Simulation summary

We ran r²SCAN on SrB2C2 (I4/mcm) and found that its K_0 is 135 GPa. When InGaTeO6 (P4_2nm) is calculated with r2SCAN+rVV10, the K_0 is 203 GPa. When NiTiAsO6 (P-31c) is calculated with r2SCAN+U, the K_0 is 164 GPa. When K4W2OCl10 (I4/mmm) is calculated with r2SCAN+U+rVV10, the K_0 is 20 GPa. We ran r2SCAN+rVV10 on pyrite-type CdS2 (Pa-3) and found that its K_0 is 71 GPa. When Ca2Ir2ZnGa3 (Cm) is calculated with r²SCAN, the K_0 is 59 GPa. When Na2TiO3 (C2/c) is calculated with r²SCAN, the K_0 is 77 GPa. When ScZrRu2 (Fm-3m) is calculated with r²SCAN, the K_0 is 177 GPa. We ran r2SCAN+U on BaCoF5 (P2_12_12_1) and found that its K_0 is 43 GPa. We ran r²SCAN on Sc4AgS2 (Cmcm) and found that its K_0 is 90 GPa. When Cu3Cd (P6_3/mmc) is calculated with r²SCAN, the K_0 is 124 GPa. We ran r²SCAN on Sc2AsP (P63/mmc) and found that its K_0 is 97 GPa. We ran r²SCAN on La6Ir2O (P2_1/c) and found that its K_0 is 54 GPa. When AcCoSi (P2_13) is calculated with r²SCAN, the K_0 is 92 GPa. We ran r²SCAN on PdAg3 (Pm-3m) and found that its K_0 is 121 GPa. When Zr (Fm-3m) is calculated with r²SCAN, the K_0 is 90 GPa. Experiment gives Zr (hcp, P63/mmc) a bulk modulus of 89.8 GPa (polycrystal, 298 K). When Sc15CmO24 (R-3) is calculated with r²SCAN, the K_0 is 179 GPa. When Zr2TiNbN4 (P3m1) is calculated with PET-OMat-S (machine-learned potential), the K_0 is 250 GPa. We ran r2SCAN+rVV10 on BiSb7 (Pm) and found that its K_0 is 38 GPa. We ran r²SCAN on Sc2MgPd4Sn (R-3m) and found that its K_0 is 124 GPa. When Mg4SnSe2Te3 (R3m) is calculated with PET-OMAD-S (machine-learned potential), the K_0 is 52 GPa. We ran r2SCAN+rVV10 on Tl4HfTe4 (R-3) and found that its K_0 is 28 GPa. When YFeSi2 (P21/m) is calculated with r²SCAN, the K_0 is 114 GPa. We ran r²SCAN on Cd24Zn7MnO32 (Cm) and found that its K_0 is 115 GPa. When MgCdZn5Se7 (R3m) is calculated with MACE-MPA-0 (machine-learned potential), the K_0 is 52 GPa. We ran HSE06 on Mg6Pt2Ag (P-3m1) and found that its K_0 is 71 GPa. We ran r²SCAN on Na2MnPt3 (R-3m) and found that its K_0 is 107 GPa. We ran GGA-PBEsol on BaPb3Se4 (Cmmm) and found that its K_0 is 50 GPa. When Fe3Co4Ge (P4/mmm) is calculated with r²SCAN, the K_0 is 200 GPa. When Y3Ga11 (Immm) is calculated with r²SCAN, the K_0 is 76 GPa. We ran r²SCAN on V3WFe2 (Cmmm) and found that its K_0 is 161 GPa. We ran r2SCAN+rVV10 on Hg2CdTeSe2 (Cmc2_1) and found that its K_0 is 49 GPa.